Calculated properties

formula & method & extinction coefficient k of the film at 365 nm & film RI at 365 nm \\
\hline
milotaite (PdSbSe) & r²SCAN, with independent particles & 3.09 & 2.31 \\